{"formula": "TiMoZrHfO₈", "sg": "P222", "case": "+1.6% strain applied along the [010] axis", "xc": "sX-LDA", "maximum local spin moment [μ_B]": 1.776}
{"formula": "HfZr3Ge2C2", "sg": "P3m1", "xc": "DFT (r2SCAN)", "interband part of Im ε(ω) at a photon energy of 3 eV": 13, "interband part of Im ε(ω) at a photon energy of 5 eV": 9.0}
{"formula": "Sc2Zr2Co3", "sg": "I213", "xc": "DFT (r2SCAN)", "Sc 3d orbital occupancy per atom": 1.9, "Sc 3d-band center vs. E_F (occupied states) [eV]": -1.97, "Zr 4d orbital occupancy per atom": 3.2, "Zr 4d-band center vs. E_F (occupied states) [eV]": -2.45, "Co 3d orbital occupancy per atom": 7.9, "Co 3d-band center vs. E_F (occupied states) [eV]": -2.09}
{"formula": "Ho6WO12", "sg": "R-3", "case": "at 600 K", "xc": "DFT (r2SCAN)", "wavenumber below which modes carry 50% of the heat in a polycrystal with 100 nm grains [cm⁻¹]": 58, "wavenumber below which modes carry 90% of the heat in a polycrystal with 100 nm grains [cm⁻¹]": 296}
{"formula": "AlMg₂AgS₄", "sg": "I4̄2m", "case": "CB electrons", "xc": "r2SCAN + spin-orbit coupling", "Seebeck coefficient S at T = 600 K and doping concentration 1e+18 cm⁻³ [μV/K]": -414, "Seebeck coefficient S at T = 600 K and doping concentration 1e+19 cm⁻³ [μV/K]": -223, "Seebeck coefficient S at T = 600 K and doping concentration 1e+20 cm⁻³ [μV/K]": -77}
{"formula": "YbFeO3", "sg": "R3c", "measured": "YbFeO3 (Pnma): saturation magnetisation = 0.0143 T (orthoferrite, weak net moment)", "xc": "DFT (r2SCAN)", "largest site-resolved magnetic moment [μ_B]": 3.73, "saturation magnetisation μ_0M_s [T]": 0.00}
{"formula": "GaAuSe₂O₈", "sg": "C2/m", "xc": "HLE16", "ε_∞ (isotropic average)": 2.909, "direction-averaged n(0)": 1.706}
{"formula": "Ni₃ScCa₂As₄", "sg": "P4̄m2", "xc": "DFT (r2SCAN)", "real permittivity ε′ at 633 nm": 4.7, "imaginary part of the dielectric function at 633 nm": 11}
{"formula": "Rh5In7", "sg": "I4mm", "xc": "DFT (r2SCAN)", "mean Bader charge on rhodium atoms [e]": -0.74, "mean Bader charge on indium atoms [e]": 0.53}
{"formula": "TiCuLa₂O₆", "sg": "P2₁/c", "xc": "DFT (r2SCAN)", "remark": "elastically unstable", "elastic tensor component C46 [GPa]": -18.5}
{"formula": "MnSiO₃", "sg": "R3̄", "case": "+1.6% biaxial (0001) strain at constant perpendicular cell length", "xc": "rigid-ion Morse (force field)", "total energy per atom referenced to zero strain [meV per atom]": 6.093, "average in-plane normal stress (+ tensile, − compressive) [GPa]": 5.746}
{"formula": "CrP₃O₉", "sg": "Cc", "xc": "r2SCAN+U", "energy above the hull (EAH) [meV per atom]": 9, "D_calc [g cm⁻³]": 3.04}